Calculated properties

r2SCAN+U gives Cu2V3(P5TeO20)(PO4) (P1, #1) a bulk modulus B of 95 GPa. DFT-HSE06 gives NaBiO2 (sodium bismuth oxide) (C2/c, #15) a calculated minimum direct energy gap of 2.00 eV and a calculated fundamental gap including spin–orbit effects of 2.04 eV. DFT-r2SCAN predicts that intermetallic Ba8RhAu3 (C222, #21) has an ωp of 1.59 eV, a Fermi velocity vF (rms) of 2.90 ×10⁵ m/s, a product of electrical resistivity ρ and carrier mean free path λ of 62.2 ×10⁻¹⁶ Ω m², a minimum plasma energy ħω_p of 1.45 eV, an ωp,max of 1.72 eV and a figure of merit ρλ along the optimal transport axis of 56.2 ×10⁻¹⁶ Ω m². DFT-HSE06 gives Ca2Sr2SiGe (P-4m2, #115) (external pressure of 4.5 GPa) a calculated min. direct gap of 0.714 eV. r2SCAN + spin-orbit coupling gives indium(I) sulfide (P31m, #157) (remark: The undoped crystal's own electrons and holes change the coefficient by 10 μV/K or more up to 10²⁰ per cm³ at 300 K, up to 10²⁰ at 600 K and up to 10²¹ at 900 K, and the second set's often at heavier doping and lower temperature too. Those values hang on the overlap, and on giving electrons and holes the same relaxation time. r2SCAN can close a real gap. HSE06 gives these bands no gap) an intrinsic a-axis thermopower at 300 K of 66 μV K⁻¹, an intrinsic a-axis thermopower at 600 K of 74 μV K⁻¹, an intrinsic a-axis thermopower at 900 K of 67 μV K⁻¹, an intrinsic Seebeck coefficient along the c axis at 300 K of 9 μV K⁻¹, an intrinsic Seebeck coefficient along the c axis at 600 K of -5 μV K⁻¹ and an intrinsic Seebeck coefficient along the c axis at 900 K of -16 μV K⁻¹. DFT-r2SCAN gives SrMn2NAs (Cmcm, #63) an isotropic aggregate VP of 5.099 km s⁻¹, a polycrystalline transverse sound velocity of 3.154 km s⁻¹ and a Debye temperature ΘD from the average sound velocity of 401.5 K. DFT-r2SCAN gives a (110)-oriented β-tungsten(VI) oxide surface (Pbcn, #60) (outermost layer WO0.5 (out of WO), subsurface 0.5 O (out of WO) and 2 O) an outward displacement of the outermost W atoms relative to the slab centre of -1.14 Å and an outward displacement of the outermost O atoms relative to the slab centre of 0.47 Å. r2SCAN + spin-orbit coupling gives holes in YHSe (P-6m2) an absolute Seebeck coefficient S(T = 600 K) at doping level N = 1e+18 cm⁻³ of 440 μV K⁻¹, an absolute Seebeck coefficient S(T = 600 K) at doping level N = 1e+19 cm⁻³ of 247 μV K⁻¹ and an absolute Seebeck coefficient S(T = 600 K) at doping level N = 1e+20 cm⁻³ of 93 μV K⁻¹. TPSS gives TiPt2S2Se4 (P-3m1) (remark: doubtful: it includes the strain energy of another functional's geometry) a formation energy of -0.63 eV per atom. r2SCAN+rVV10, without spin-orbit coupling, over all directions predicts that calcite-type indium orthoborate has an electron effective mass m* of 0.45 m_0. HSE06 + spin-orbit coupling predicts that electrons in AgTaO(SeO3)2 (Cmcm, #63) has a peak thermoelectric power factor per relaxation time at 300 K of 13 ×10¹⁰ W/(m K² s), a peak thermoelectric power factor per relaxation time at 600 K of 22 ×10¹⁰ W/(m K² s) and a peak thermoelectric power factor per relaxation time at 900 K of 33 ×10¹⁰ W/(m K² s). r2SCAN with HSE06 band edges gives Co on Rh's site in RhSbS3 (Pnma) an emission FWHM at 300 K for hole capture in charge state -1 of 0.28 eV.